Simulation summary

Q: What does r2SCAN+rVV10 give for HoBiSe3 (holmium bismuth selenide) in Pnma, no. 62?
A: The theoretical density is 7.10 g/cm3 and the energy relative to competing phases is 26 meV/atom.

Q: What does PBEsol give for LiAgCdSiSe3Te in P1, no. 1?
A: The calculated smallest valence-to-conduction band gap at the same k-point is 0.969 eV.

Q: What does r2SCAN give for MgSc3N (magnesium scandium nitride) in Pm-3m, no. 221?
A: The Voigt-Reuss-Hill Poisson ratio ν_VRH is 0.235, the polycrystalline longitudinal sound velocity is 7.594 km s⁻¹, the speed of sound (shear waves, polycrystal) is 4.469 km s⁻¹ and the θD^el is 557.9 K.

Task: estimate the r2SCAN result for BeZnSi2As4 in I-4, no. 82.
Answer: electron effective mass for density of states calculations 1.0 m_0, effective density of states in the conduction band at room temperature 2.6e+19 per cm³, energy separation between the two lowest conduction bands 0.00 eV, effective hole mass 0.39 m_0, valence-band density-of-states effective mass 1.3 m_0 and effective density of states for holes at room temperature 3.7e+19 per cm³

Task: estimate the r2SCAN result for a (100) slab of NbNiP2 (niobium nickel phosphide) in Pnma, no. 62 (P-terminated, with P and NbNi beneath).
Answer: γ_surf 1.76 J/m2

Task: estimate the r2SCAN result for K3TbSi3O8(OH)2 in Pnma.
Answer: electron effective mass for density of states calculations 0.49 m_0, effective density of states in the conduction band at room temperature 8.5e+18 per cm³, energy separation between the two lowest conduction bands 0.78 eV, effective hole mass 12 m_0, valence-band density-of-states effective mass 15 m_0 and effective density of states for holes at room temperature 1.5e+21 per cm³

Q: What does HSE06 give for Cs2RhCl4F2 in C2/m?
A: The largest sphere-integrated Rh moment magnitude is 0.61 Bohr magnetons.

Q: What does r2SCAN give for LaScGa intermetallic in P4/nmm, no. 129?
A: The logarithmic derivative of the magnetic moment with respect to volume is 0.59 and the K is 54.2 GPa.

Q: What does r2SCAN+rVV10 give for BaMgSb2 (barium magnesium antimonide) in P4/nmm, no. 129?
A: The electric field gradient Vzz at Mg is 0.01 ×10²¹ V/m².

Task: estimate the r2SCAN+U result for LiCuMn2O6 (lithium copper manganese oxide) in Cm, no. 8.
Answer: asymptotic Curie temperature -34 K

Task: estimate the r2SCAN+rVV10 and r2SCAN result for K2S3 (potassium sulfide) in Cmc2_1, no. 36.
Answer: electron Fröhlich coupling constant 2.35, electron polaron binding energy 56 meV, e⁻ polaron eff. mass 1.1 m_0, hole–LO-phonon Fröhlich coupling αh 4.60, binding energy of the hole polaron 114 meV and hole effective mass including the polaron correction 10 m_0

Q: What does r2SCAN+U and HSE06 give for Y3FeO6 (yttrium iron oxide) in Cmc2_1, no. 36?
A: The ωLO,max is 694 cm⁻¹.

Task: estimate the r2SCAN result for TiMnRhSi in F-43m.
Answer: calculated smallest valence-to-conduction band separation at the same k-point 0.80 eV

Q: What does optB88-vdW give for a (10-10) slab of Zr3CuAl3Si2 (zirconium copper aluminum silicide) in P-62m, no. 189 (5.8 Å thin film) (remark: doubtful: it includes the strain energy of another functional's geometry)?
A: The γ_surf is 1.87 J/m2.

Task: estimate the r2SCAN result for ordered Hg0.5Cd0.5Te in Pbam, no. 55.
Answer: average volume per atom 35.1 Å3/atom

Task: estimate the HSE06 result for KB5O6(OH)4·2H2O in Aea2.
Answer: calculated single-layer band gap 6.74 eV

Task: estimate the r2SCAN+U result for Fe2GaO4 (iron gallium oxide) in C2/c, no. 15.
Answer: elastic constant C46 -3.2 GPa

Task: estimate the SevenNet-l3i5 (machine-learned potential) result for ordered Hg0.4Zn0.6S in R3m, no. 160 (+2% [11-20] uniaxial strain, lateral dimensions fixed).
Answer: lowest q = 0 optical phonon frequency ν_opt (minus sign if imaginary) 24.55 cm⁻¹

Q: What does r2SCAN give for YSc2AuC (yttrium scandium gold carbide) in P4/mmm, no. 123?
A: The electric field gradient Vzz at C is 0.83 ×10²¹ V/m² and the C quadrupolar asymmetry parameter ηQ is 0.00.

Task: estimate the r2SCAN result for B2 MnNi (remark: metallic, and in good metals electrons carry most of the heat).
Answer: electronic contribution to the thermal conductivity (WF law, PBEsol, 300 K) 230 W/m-K, Pugh's ratio B/G 2.17, longitudinal sound velocity 5.68 km s⁻¹, transverse elastic wave velocity vt 3.03 km s⁻¹, average speed of sound 3.39 km s⁻¹, TD 435 K and κL,min 1.2 W/m-K
Measurements on MnNi (L1_0, P4/mmm) find a Debye temperature of 422 K (calorimetric, low-temperature specific heat).

Q: What does r2SCAN+rVV10 with HSE06 band edges give for the point defect Mg_Al in Ba2YAlSe5 (barium yttrium aluminum selenide) in P-1, no. 2 (remark: further charges may be stable)?
A: The charge-state transition level (0/-) referenced to the VBM is 0.68 eV and the charge-state transition level (0/-) under the CBM is 1.86 eV.

Task: estimate the HSE06 result for Cu2Co2PtNi intermetallic in P4/mmm, no. 123 ((001) in-plane biaxial strain of +1%) (remark: doubtful).
Answer: lowest q = 0 optical phonon frequency ν_opt (minus sign if imaginary) -186.4 cm⁻¹

Q: What does r2SCAN give for LaScZn17 intermetallic in R3m, no. 160?
A: The mean atoms-in-molecules (AIM) basin volume for La is 21.6 Å^3, the mean atoms-in-molecules (AIM) basin volume for Sc is 13.3 Å^3 and the mean atoms-in-molecules (AIM) basin volume for Zn is 15.4 Å^3.

Q: What does PBEsol+DMFT at 600 K with U = 10 eV give for MnTiO3-I (u: 10.0, double counting: following, bands: pbesol, kelvin: 600)?
A: The percentage of magnetic-ion-derived states at the poorer edge of the DMFT gap Eg, reported as 0 if Eg is zero or set by a wide band is 0.00 %.